At the r2SCAN level, tetragonal Ca2Pt4Ge3P (P-4m2, no. 115) shows an E_hull of 70 meV per atom, an E_coh per atom of 5.03 eV/atom, a DOS at E_F of 0.43 per eV per atom, a γ_bare of 10.1 mJ/(mol K²), a ρ_calc of 9.92 g/cm^3 and an E_form (SOC) of -0.817 eV/atom.
According to r2SCAN, TiAsSe (Immm) has an E_hull of 20 meV per atom, an E_coh per atom of 4.34 eV/atom, a DOS at E_F of 0.16 per eV per atom, a γ_bare of 1.11 mJ/(mol K²) and a ρ_calc of 6.19 g/cm^3.
At the r2SCAN level, V2MoCr3 (Cmmm) shows an E_hull of 99 meV per atom, an E_coh per atom of 4.19 eV/atom, a DOS at E_F of 0.71 per eV per atom, a γ_bare of 10.08 mJ/(mol K²) and a ρ_calc of 7.50 g/cm^3.
At the r2SCAN level, monoclinic Sc2MnFeSi2C (Cm, no. 8) shows an E_hull of 5 meV per atom, an E_coh per atom of 5.30 eV/atom, a DOS at E_F of 0.39 per eV per atom, a γ_bare of 6.37 mJ/(mol K²) and a ρ_calc of 4.52 g/cm^3.
According to r²SCAN+rVV10, monoclinic Tl2AcS8 (C2/m, no. 12) has an E_hull of 89 meV per atom, an E_coh per atom of 3.65 eV/atom, a DOS at E_F of 0.24 per eV per atom, a γ_bare of 6.3 mJ/(mol K²), a ρ_calc of 5.14 g/cm^3 and an E_form (SOC) of -0.609 eV/atom.
At the r2SCAN level, hexagonal Co6IrPt (P-6m2, no. 187) shows an E_hull of 17 meV per atom, an E_coh per atom of 5.19 eV/atom, a DOS at E_F of 0.79 per eV per atom, a γ_bare of 14.96 mJ/(mol K²), a ρ_calc of 12.95 g/cm^3 and an E_form (SOC) of -0.041 eV/atom.
According to r2SCAN, tetragonal Sc3Cu2Al (P4/mmm, no. 123) has an E_hull of 6 meV per atom, an E_coh per atom of 4.26 eV/atom, a DOS at E_F of 0.61 per eV per atom, a γ_bare of 8.70 mJ/(mol K²) and a ρ_calc of 4.50 g/cm^3.
According to r2SCAN, monoclinic Y2ZnGe2 (C2/m, no. 12) has an E_hull of 68 meV per atom, an E_coh per atom of 4.28 eV/atom, a DOS at E_F of 0.33 per eV per atom, a γ_bare of 3.95 mJ/(mol K²) and a ρ_calc of 6.15 g/cm^3.